{"formula": "a-SiO₂/mostly crystalline HfO₂ interface with a 50/50 Ba/Mg mixed-oxide layer", "xc": "r2SCAN meta-GGA", "remark": "a learned potential made the glass", "ΔVt [V]": -0.983, "thickness added by the inserted layer [angstrom]": 2.297, "formation energy E_f per cation (crystalline oxide reference) [eV]": -0.790}
{"formula": "amorphous SiO2/HfO2 with an oxide layer of 75% In and 25% Sc", "xc": "r2SCAN meta-GGA", "remark": "a learned potential made the glass", "ΔVt [V]": -0.128, "thickness added by the inserted layer [angstrom]": 2.32, "formation energy E_f per cation (crystalline oxide reference) [eV]": 0.378}